Hf5Mn4Rh (P4/mmm) by r²SCAN -> ρλ figure of merit along the worst transport axis 81.4 ×10⁻¹⁶ Ω m²
Ca2Ni3Sn (#166) by r²SCAN -> ρλ figure of merit along the worst transport axis 18.9 ×10⁻¹⁶ Ω m²
SrCrZr2N4 (Cmcm) by r²SCAN -> ρλ figure of merit along the worst transport axis 87.7 ×10⁻¹⁶ Ω m²
Mg4IrPt3 (#123) by r²SCAN -> ρλ figure of merit along the worst transport axis 18.9 ×10⁻¹⁶ Ω m²
Y3Cu3Zn8 (#71) by r²SCAN -> ρλ figure of merit along the worst transport axis 21.0 ×10⁻¹⁶ Ω m²
Hf2NiAu3Al2 (#156) by r²SCAN -> ρλ figure of merit along the worst transport axis 44.0 ×10⁻¹⁶ Ω m²
V8CN2 (C2/m) by r²SCAN -> ρλ figure of merit along the worst transport axis 17.3 ×10⁻¹⁶ Ω m²
NiTi4S8 (#166) by r²SCAN -> ρλ figure of merit along the worst transport axis 70.3 ×10⁻¹⁶ Ω m², charge-current spin polarization Pj -43 %